Computed values

Ga1 In1 O4 Zn1 (space group #10), complex of N substituting for O and an In-site vacancy, ordered alloy by HSE06 (remark: N_O–v_In(+2) may not be converged) => binding energy of the complex (Fermi level in the middle of the gap, positive if bound) 4.44 eV
monoclinic HfO$_{2}$ (space group #14), complex of Ba substituting for Hf and Ta substituting for Hf by HSE06 => binding energy of the complex (Ba$_{\mathrm{Hf}}$′′ + Ta$_{\mathrm{Hf}}^{•}$ -> (Ba$_{\mathrm{Hf}}$-Ta$_{\mathrm{Hf}}$)′, positive if bound) 0.66 eV, binding energy of the complex (Ba$_{\mathrm{Hf}}$′′ + Ta$_{\mathrm{Hf}}^{×}$ -> (Ba$_{\mathrm{Hf}}$-Ta$_{\mathrm{Hf}}$)′′, positive if bound) 0.24 eV, binding energy of the complex (Ba$_{\mathrm{Hf}}$′′ + Ta$_{\mathrm{Hf}}$′ -> (Ba$_{\mathrm{Hf}}$-Ta$_{\mathrm{Hf}}$)′′′, positive if bound) -0.20 eV
HfZrO4 (space group Pc), La on Hf's site next to Y on Hf's site, an ordered alloy by HSE06 (remark: the host may rearrange around La_Hf–Y_Hf(+2); the host may rearrange around La_Hf(+1); the host may rearrange around Y_Hf(+1)) => binding energy of the complex (La$_{\mathrm{Hf}}^{•}$ + Y$_{\mathrm{Hf}}^{•}$ -> (La$_{\mathrm{Hf}}$-Y$_{\mathrm{Hf}}$)$^{••}$, positive if bound) 0.83 eV